Simulation summary

r²SCAN run on Ba8Nb7VO28 (Cm) finished: volume of the unit cell (88 atoms) = 1775 Å³
PBE run on BaCo2SbAsO8 (R3) finished: conventional cell volume (hexagonal axes, Z = 3) = 566.6 Å³, volume per atom = 14.53 Å³
HSE06 run on O11V6 (P-1) finished: unit cell volume = 341.4 Å³, number of atoms in the cell = 34, volume per atom = 10.04 Å³
HSE06 run on Rb2Ti2O5 (C2/m) finished: volume of the conventional unit cell = 299.9 Å³, number of formula units Z = 2
r²SCAN run on LaTiPt2Ge2 (P-3m1) finished: unit cell volume (Z = 1) = 115.1 Å³
r2SCAN+rVV10 run on Rb2WO4 (C2/m) finished: cell volume V = 553.3 Å³, number of atoms in the cell = 28
r²SCAN run on In3Tm (Pm-3m) finished: cell volume = 95.76 Å³, number of atoms in the cell = 4
rVV10 run on Ag2Cl6Ir (R-3) finished: conventional cell volume (hexagonal axes, 27 atoms) = 616.0 Å³, volume per atom = 22.81 Å³
r²SCAN run on Ca4Y8Co5Bi (Immm) finished: cell volume (Z = 2) = 936.0 Å³, volume per atom = 26.00 Å³
r²SCAN run on CuInMgTe3 (I-42d) finished: volume of the conventional unit cell = 1509 Å³, number of atoms in the cell = 48
optB88-vdW run on Al2InLi3Se6 (I-4) finished: volume of the unit cell = 1179 Å³, number of atoms in the cell = 48
PET-OMat-S+D3(BJ) (machine-learned potential) run on AlAuBrI3 (P1) finished: unit-cell volume = 217.6 Å³, number of atoms in the cell = 6
r2SCAN+U run on Cl6CrFW (P4_2/mmc) finished: cell volume V = 440.3 Å³, number of atoms in the cell = 18
optB86b-vdW run on CaCd3O4 (Pm-3m) finished: cell volume = 107.0 Å³, number of atoms in the cell = 8
vdW-DF-cx run on FO4Sb2Tl3 (Cm) finished: unit cell volume (20 atoms) = 416.4 Å³, volume per atom = 20.82 Å³
MACE-MPA-0 (machine-learned potential) run on Hf3InZn2 (P4/mmm) finished: volume of the conventional unit cell = 115.4 Å³, number of formula units Z = 1, volume per atom = 19.23 Å³
PBEsol run on Si finished: volume of the conventional unit cell (8 atoms) = 160.4 Å³
SevenNet-0 (machine-learned potential) run on Co4Ru2TaW (P4mm) finished: unit cell volume (Z = 1) = 103.4 Å³
HSE06+D3 run on GeSe2Sn (R3m) finished: cell volume (hexagonal axes) = 295.9 Å³, number of atoms in the cell = 12
PBEsol run on Ge7Sn (Cm) finished: volume of the conventional unit cell (16 atoms) = 387.1 Å³
PET-OMAD-S (machine-learned potential) run on C2NbSi (P6_3mc) finished: unit cell volume = 97.71 Å³, number of atoms in the cell = 8
MS1 run on Mg2S3SeSr2 (Pmm2) finished: cell volume = 195.1 Å³, number of formula units Z = 1
r²SCAN run on AgAlMnTe3 (P1) finished: unit-cell volume (Z = 1) = 186.1 Å³
r²SCAN run on GaMgScY (F-43m) finished: conventional cell volume = 356.5 Å³, number of formula units Z = 4, volume per atom = 22.28 Å³
PBE+U run on AgCu2F7Mn (C2/m) finished: volume of the conventional unit cell = 313.3 Å³, number of atoms in the cell = 22, volume per atom = 14.24 Å³
r2SCAN+rVV10 run on K2S (Pnma) finished: unit cell volume (Z = 4) = 358.0 Å³
r²SCAN run on K5O2Sr2 (P4/mmm) finished: conventional cell volume = 1368 Å³, number of atoms in the cell = 27
r2SCAN+rVV10 run on MgHfZn (P4/nmm) finished: volume of the conventional unit cell (6 atoms) = 113.6 Å³, volume per atom = 18.94 Å³
r2SCAN+rVV10 run on InPd3Sn (C2/m) finished: volume of the unit cell = 339.0 Å³, number of formula units Z = 4
PET-MAD-S 1.6 (machine-learned potential) run on C4NV4W (R-3m) finished: unit cell volume (hexagonal axes, 30 atoms) = 276.1 Å³, volume per atom = 9.203 Å³
SevenNet-0 (machine-learned potential) run on BaGa2O7Sb2 (R32) finished: volume of the conventional unit cell (hexagonal axes) = 673.6 Å³, number of formula units Z = 3
PET-OMat-S (machine-learned potential) run on Li2CN2 (I4/mmm) finished: cell volume V (Z = 2) = 119.2 Å³, volume per atom = 11.92 Å³